First-principles data

| Formula | Symmetry | Functional | Result |
|---|---|---|---|
| Lu2Pd2Sm | Cmmm, no. 65 | r2SCAN | cell volume V 465.0 Å³; number of formula units Z 4 |
| NiPt2Sn3Y3 | P-62m, no. 189 | r2SCAN | cell volume V (9 atoms) 188.6 Å³; volume per atom 20.96 Å³ |
| CuSb3Zr2 | P-4m2, no. 115 | LDA | cell volume V 127.0 Å³; number of formula units Z 1 |
| AgAl | Pmmn, no. 59 | PBEsol | cell volume V 64.34 Å³; number of formula units Z 2; volume per atom 16.09 Å³ |
| C3Si4Sn3 | Cm, no. 8 | SG4 | cell volume V (20 atoms) 322.4 Å³ |
| Hf3SnO8 | I-42m | r2SCAN | cell volume V (24 atoms) 269.2 Å³ |
| MoTa | Cmmm, no. 65 | r2SCAN | cell volume V 66.75 Å³; number of atoms in the cell 4 |
| PbCrSbO6 | P-31c | r²SCAN+U | cell volume V 212.0 Å³; number of atoms in the cell 18 |
| Au2Se3Ti | Imm2, no. 44 | MACE-MPA-0 (machine-learned potential) | cell volume V (12 atoms) 310.1 Å³ |
| Al3AsIn2Sb4 | R3m, no. 160 | MACE-MPA-0 (machine-learned potential) | cell volume V (hexagonal axes) 925.9 Å³; number of formula units Z 3 |
| Ba6SSe4 | C2/m, no. 12 | PET-OMAD-S (machine-learned potential) | cell volume V (Z = 2) 817.8 Å³; volume per atom 37.17 Å³ |
| ordered CuIn0.5Al0.5O2 | C2/m, no. 12 | PBEsol | cell volume V (16 atoms) 187.7 Å³ |
| AgCr2O8Rb3 | P-3m1, no. 164 | PBE | cell volume V 252.7 Å³; number of atoms in the cell 14 |
| Ag18CoN6Se5O18 | P3 | r2SCAN | cell volume V 700.8 Å³; number of atoms in the cell 48; volume per atom 14.60 Å³ |
| Al3AsSb2 | P3m1, no. 156 | r2SCAN | cell volume V (6 atoms) 163.6 Å³ |
| BiNb5 | Cmmm, no. 65 | mBEEF | cell volume V 222.5 Å³; number of formula units Z 2; volume per atom 18.54 Å³ |
| alpha-O3SiSr | - | HSE06+D3 | cell volume V 870.0 Å³; number of formula units Z 12 |
| Cu2LuO2ScTe2 | P4mm, no. 99 | BLYP+U | cell volume V (8 atoms) 151.6 Å³ |
| O7P2Ta | Pa-3, no. 205 | r2SCAN | cell volume V 583.2 Å³; number of formula units Z 4 |
| AsB2Sb | Aem2, no. 39 | PBEsol | cell volume V 501.5 Å³; number of formula units Z 8; volume per atom 15.67 Å³ |
| InSn | Pm-3m, no. 221 | PBE | cell volume V (2 atoms) 54.85 Å³ |
| CoV2O4 | I41/amd | r²SCAN+U | cell volume V (Z = 4) 299.3 Å³ |
| Mo2P3 | C2/m | PBEsol | cell volume V 298.3 Å³; number of atoms in the cell 20 |
| Bi2O7Sn2 | P2_12_12_1, no. 19 | r²SCANh | cell volume V 614.2 Å³; number of formula units Z 4 |